| Compound | Space group | Theory | Remark | net magnetization [Bohr magnetons per atom] |
|---|---|---|---|---|
| Tl3Pu2SbSe6 | C2/m | r2SCAN+rVV10 | - | 0.0 |
| Ca3Mo2Si3O12 | Ia-3d | r2SCAN+U | - | 0.0 |
| Sc3Ga4 | Immm | r2SCAN+rVV10 | the magnetic order is undecided | 0.0 |
| half-Heusler titanium cobalt antimonide | F-43m | HSE06 | - | 0.0 |
| Sr2NiIr2 | P4/mbm | r2SCAN | - | 0.0 |
| Li6CrF8 | I4/mmm | r2SCAN+U | the magnetic order is undecided | 0.3 |
| Ag2BeSnSe4 | I-4 | HSE06 | - | 0.0 |
| Ni2Co5Cu | Cmmm | PBEsol | - | 1.2 |
| CuBrCl | Cm | r2SCAN+rVV10 | - | 0.0 |
| K3Pb2NpSe6 | C2/m | r2SCAN+rVV10 | - | 0.0 |
| BaLaPt2Si6 | Amm2 | r2SCAN | - | 0.0 |
| MnScIrO6 | P-31c | r2SCAN+U | - | 0.1 |
| RbKNbCl6 | P-31c | r2SCAN+rVV10 | - | 0.1 |
| C10H10Br6CuN2 | P-1 | r2SCAN+rVV10 | - | 0.0 |
| (H3O)FeMo2O8·2H2O | P1 | r2SCAN+U+rVV10 | - | 0.0 |
| LiB6C | Amm2 | r2SCAN | - | 0.0 |
| Na2Co2WO6 | R3m | r2SCAN+U | - | 0.0 |
| K2Cu3Ge5O14 | P-1 | r2SCAN+U | - | 0.0 |
| CsPb2CeCl8 | P2/m | r2SCAN+U | - | 0.1 |
| Rh4PdPt2 | R-3m | r2SCAN | - | 0.2 |
| ThRhSn | P-62m | r2SCAN+rVV10 | - | 0.0 |
| Zr2MnAg | P4/mmm | r2SCAN | - | 0.5 |
| NiAl3O4(OH)4 | P21 | r2SCAN+U | the magnetic order is undecided | 0.1 |
| EuMgH4 | Cmc21 | r2SCAN | - | 1.2 |